First-principles data

Calculations on cubic ErMg(111) on top of orthorhombic OsAs2(010) with r²SCAN+rVV10 yield a minimum interfacial distance of 2.62 Å and a dipole-induced potential shift at the interface of -2.03 eV.
With r²SCAN+rVV10, we obtain for orthorhombic IrSi(101) on top of rhombohedral TeO3(0001) a minimum interfacial distance of 1.62 Å.
With r²SCAN+rVV10, we obtain for cubic K(110) on top of hexagonal PrBr3(10-10) a minimum interfacial distance of 3.20 Å and a dipole-induced potential shift at the interface of -1.18 eV.
Calculations on hexagonal MoC(11-20) on top of rhombohedral AlF3(10-11) with r²SCAN+rVV10 yield a minimum interfacial distance of 2.18 Å and a dipole-induced potential shift at the interface of -2.33 eV.
With r²SCAN+rVV10, we obtain for cubic Nb(110) on top of monoclinic NdCuS2(001) a minimum interfacial distance of 2.47 Å and a dipole-induced potential shift at the interface of 0.0323 eV.
Calculations on cubic YSb(100) on top of cubic MgO(100) with r²SCAN+rVV10 yield a minimum interfacial distance of 2.26 Å and a dipole-induced potential shift at the interface of 1.06 eV.
With r²SCAN+rVV10, we obtain for cubic Pt(111) on top of orthorhombic Cu2CdSiS4(010) a minimum interfacial distance of 2.30 Å and a dipole-induced potential shift at the interface of 0.709 eV.
With r²SCAN+rVV10, we obtain for tetragonal CuPN2(100) on top of trigonal Mg4Nb2O9(0001) a minimum interfacial distance of 1.59 Å and a dipole-induced potential shift at the interface of 2.25 eV.
Calculations on cubic PrCd(100) on top of tetragonal K2MgH4(001), fit 2 with r²SCAN+rVV10 yield a minimum interfacial distance of 2.57 Å and a dipole-induced potential shift at the interface of 2.05 eV.
With r²SCAN+rVV10, we obtain for SiO2(100) [P4_12_12] on top of tetragonal Li2CN2(101) a minimum interfacial distance of 1.72 Å.
With r²SCAN+rVV10, we obtain for P-3m1 Sm2O2Se(01-11) on Fd-3m Si(100) a minimum interfacial distance of 1.71 Å and a dipole-induced potential shift at the interface of -1.85 eV.
Calculations on Fm-3m Al(100) on Fm-3m CaS(100) with r²SCAN+rVV10 yield a minimum interfacial distance of 2.72 Å and a dipole-induced potential shift at the interface of 1.58 eV.
With r²SCAN+rVV10, we obtain for tetragonal PdHg(110) on top of orthorhombic GeS(100) a minimum interfacial distance of 2.49 Å and a dipole-induced potential shift at the interface of 0.30 eV.
With r²SCAN+rVV10, we obtain for orthorhombic ScSi(010) on top of cubic Cu3NbS4(110) a minimum interfacial distance of 2.32 Å and a dipole-induced potential shift at the interface of -3.28 eV.
With r²SCAN+rVV10, we obtain for cubic LuMg(110) on top of hexagonal ZnO(11-20) a minimum interfacial distance of 1.99 Å and a dipole-induced potential shift at the interface of -0.62 eV.
With r²SCAN+rVV10, we obtain for cubic PrHg(100) on top of cubic Cu3TaTe4(100) a minimum interfacial distance of 2.86 Å and a dipole-induced potential shift at the interface of -0.78 eV.